Calculated properties

According to r2SCAN+rVV10, Ba6Ge2Br3Cl (space group C2/m) has a bare plasma frequency ω_pl of 0.46 eV, an rms band velocity at the Fermi level of 1.51 ×10⁵ m/s, a product of electrical resistivity ρ and carrier mean free path λ of 410 ×10⁻¹⁶ Ω m², a ħω_p,min of 0.11 eV, a ħω_p (max) of 0.63 eV and a best-axis ρλ of 211 ×10⁻¹⁶ Ω m². At the r²SCAN level, Cs3Au2O4 (space group C2) shows an electron band mass of 7.80 m₀.